Calculated properties

Crystal & Space group & Method & Result \\
\hline
orthorhombic GdErSe3 & Pnma, orthorhombic & PBE+U & conventional cell volume 500.0 Å³; number of formula units Z 4; volume per atom 25.00 Å³ \\
α-cuprous azide & - & revPBE & volume of the unit cell 1052 Å³; number of formula units Z 8; volume per atom 32.89 Å³ \\
monoclinic ditantalum pentoxide & C2/m, monoclinic & DFT-PBEsol & unit-cell volume 250.9 Å³; number of atoms in the cell 14; volume per atom 17.92 Å³ \\
orthorhombic RbY2CuS4 & Cmcm, orthorhombic & DFT-HSE06 & volume of the unit cell 752.3 Å³; number of formula units Z 4 \\
hexagonal close-packed zirconium & - & DFT (LDA) & volume of the unit cell 43.59 Å³; number of atoms in the cell 2 \\
hexagonal zirconium(III) nitride & P-62m, hexagonal & SevenNet-0 (machine-learned potential) & volume of the unit cell 80.82 Å³; number of formula units Z 3 \\
orthorhombic Al3Si5N9O & Pbcm, orthorhombic & DFT-HSE06 & unit cell volume 733.7 Å³; number of atoms in the cell 72; volume per atom 10.19 Å³ \\
monoclinic Rb2ThAu2Se4 & C2/m, monoclinic & PET-MAD-S 1.6 (machine-learned potential) & unit-cell volume (18 atoms) 518.8 Å³ \\
hexagonal Sc5As4Te & P6_3/mmc, hexagonal & DFT-PBEsol & cell volume V (20 atoms) 413.2 Å³ \\
simple cubic elemental bismuth & - & DFT-PBE & volume of the conventional unit cell 35.18 Å³; number of atoms in the cell 1 \\
Ga2AlAs3 & P3m1 & PET-MAD-S 1.6 (machine-learned potential) & unit cell volume 137.1 Å³; number of formula units Z 1 \\
orthorhombic iron(III) oxyhydroxide & Pna2_1, orthorhombic & DFT-PBE & unit cell volume 218.9 Å³; number of atoms in the cell 16 \\
rhombohedral NaBi2SbO6 & R3, rhombohedral & DFT-r2SCAN & conventional cell volume (hexagonal axes, Z = 3) 426.6 Å³ \\
tetragonal HfZr2GeO8 & P-4m2, tetragonal & PET-OMAD-S+D3(BJ) (machine-learned potential) & cell volume 127.3 Å³; number of formula units Z 1 \\
monoclinic HfPtSe4 & P2/m, monoclinic & PBE+D3(BJ) & volume of the unit cell 134.4 Å³; number of formula units Z 1 \\
Sc5PdPt2 & Pbam & DFT-r2SCAN & cell volume V (Z = 2) 314.4 Å³ \\
Au8(AsO4)7(PO4) & C2 & DFT-HSE06 & volume of the conventional unit cell 1520 Å³; number of atoms in the cell 96 \\
monoclinic RbTlCoBr4 & P2_1/m, monoclinic & r2SCAN+U+rVV10 & cell volume V (Z = 2) 460.2 Å³; volume per atom 32.87 Å³ \\
tetragonal NbPt2Ni & I4/mmm, tetragonal & DFT-HSE06 & unit cell volume 114.9 Å³; number of formula units Z 2 \\
rhombohedral diantimony tritelluride & R-3m, rhombohedral & PBE+D3(BJ) & volume of the unit cell (hexagonal axes, 15 atoms) 471.8 Å³; volume per atom 31.45 Å³ \\
tetragonal VNi4Cu2Pb & I-4m2, tetragonal & DFT-r2SCAN & cell volume (Z = 4) 436.2 Å³ \\
hexagonal YAgTa2Te6 & P6_3/mcm, hexagonal & r2SCAN+rVV10 & volume of the conventional unit cell 569.8 Å³; number of formula units Z 2 \\
cubic cerium monosulfide & Fm-3m, cubic & r2SCAN+rVV10 & cell volume V 193.1 Å³; number of formula units Z 4; volume per atom 24.14 Å³ \\
hexagonal AlB2As3 & P-6m2, hexagonal & optB88-vdW & unit cell volume 226.1 Å³; number of formula units Z 2; volume per atom 18.84 Å³ \\
tetragonal Mg3HgO4 & P4/nmm, tetragonal & SOGGA & cell volume (16 atoms) 175.9 Å³ \\
MnGeAs2 & I-42d & AM05 & volume of the conventional unit cell 361.0 Å³; number of atoms in the cell 16; volume per atom 22.56 Å³ \\
orthorhombic CoIr2Si6 & Immm, orthorhombic & DFT (LDA) & conventional cell volume 254.6 Å³; number of formula units Z 2; volume per atom 14.15 Å³ \\
Nb6RuPd & Pm-3 & DFT-r2SCAN & unit cell volume 137.3 Å³; number of atoms in the cell 8 \\
alpha-germanium(II) sulfide & - & SCAN & unit cell volume (8 atoms) 173.6 Å³ \\
orthorhombic Y4Mo4O11 & Pbam, orthorhombic & r2SCAN+U & volume of the unit cell 1000 Å³; number of formula units Z 4; volume per atom 13.16 Å³ \\
rock-salt MnO & Fm-3m & r2SCAN+U & unit-cell volume 87.68 Å³; number of formula units Z 4; volume per atom 10.96 Å³ \\
monoclinic Cd2Ge2PAs3 & C2, monoclinic & PET-OMat-S (machine-learned potential) & cell volume 408.5 Å³; number of formula units Z 2; volume per atom 25.53 Å³ \\